Computed values

1. As3SeSn4(100) surface (I4/mmm): DFT (r2SCAN) surface energy 0.3 J/m²